First-principles data

r²SCAN+D3(BJ) gives hexagonal La2YScO6 (#187) an ε(0) of 18.7.